First-principles data

r²SCAN+rVV10 predicts that KCuUSe3 in Cmcm has a mean Bader charge (K) of 0.82 e, a mean Bader charge (Cu) of 0.32 e, a mean Bader charge (U) of 1.95 e and a mean Bader charge (Se) of -1.03 e.
r²SCAN predicts that MoSr3O6 in No. 148 has a mean Bader charge (Sr) of 1.61 e, a mean Bader charge (Mo) of 2.88 e and a mean Bader charge (O) of -1.28 e.
r²SCAN predicts that SnNiNd in No. 62 has a mean Bader charge (Nd) of 1.42 e, a mean Bader charge (Ni) of -0.75 e and a mean Bader charge (Sn) of -0.67 e.
r²SCAN gives Rh8CoFe2 in No. 12 a mean Bader charge (Fe) of 0.69 e, a mean Bader charge (Co) of 0.46 e and a mean Bader charge (Rh) of -0.23 e.
r²SCAN predicts that BaCu2Ge2 in P4/nmm has a mean Bader charge (Ba) of 1.23 e, a mean Bader charge (Cu) of -0.19 e and a mean Bader charge (Ge) of -0.43 e.
r²SCAN predicts that Y3HfFe8 in R3m has a mean Bader charge (Y) of 1.41 e, a mean Bader charge (Hf) of 1.16 e and a mean Bader charge (Fe) of -0.67 e.
r²SCAN+rVV10 gives NiAgSb6 in C2/m a mean Bader charge (Ni) of -0.23 e, a mean Bader charge (Ag) of -0.17 e and a mean Bader charge (Sb) of 0.07 e.
r²SCAN gives Sr5Ni2 in C2/c a mean Bader charge (Sr) of 0.96 e and a mean Bader charge (Ni) of -2.39 e.
r²SCAN predicts that Sr2IrSn8 in P4/mmm has a mean Bader charge (Sr) of 1.30 e, a mean Bader charge (Ir) of -1.25 e and a mean Bader charge (Sn) of -0.17 e.
r²SCAN gives SnAgSrBa in No. 216 a mean Bader charge (Ba) of 1.15 e, a mean Bader charge (Sr) of 1.35 e, a mean Bader charge (Ag) of -0.84 e and a mean Bader charge (Sn) of -1.66 e.
r²SCAN gives MnW2B2 in No. 71 a mean Bader charge (W) of 0.79 e, a mean Bader charge (Mn) of 0.31 e and a mean Bader charge (B) of -0.94 e.
r²SCAN+rVV10 predicts that CdCs2O2 in No. 12 has a mean Bader charge (Cs) of 0.79 e, a mean Bader charge (Cd) of 0.94 e and a mean Bader charge (O) of -1.26 e.
r²SCAN+U predicts that CoNiMg30O32 in No. 123 has a mean Bader charge (Mg) of 1.74 e, a mean Bader charge (Ni) of 1.25 e, a mean Bader charge (Co) of 1.32 e and a mean Bader charge (O) of -1.72 e.
r²SCAN+U predicts that Pu2ScCaO8 in No. 3 has a mean Bader charge (Ca) of 1.62 e, a mean Bader charge (Sc) of 2.16 e, a mean Bader charge (Pu) of 2.66 e and a mean Bader charge (O) of -1.14 e.
r²SCAN+U gives TiBe2CsF8 in No. 2 a mean Bader charge (Cs) of 0.95 e, a mean Bader charge (Be) of 1.78 e, a mean Bader charge (Ti) of 2.25 e and a mean Bader charge (F) of -0.85 e.
r²SCAN+rVV10 predicts that C6H4BClFIO2 in P-1 has a mean Bader charge (C) of -0.05 e, a mean Bader charge (H) of 0.23 e, a mean Bader charge (B) of 2.30 e, a mean Bader charge (O) of -1.40 e, a mean Bader charge (I) of 1.10 e and a mean Bader charge (Cl) of -0.53 e.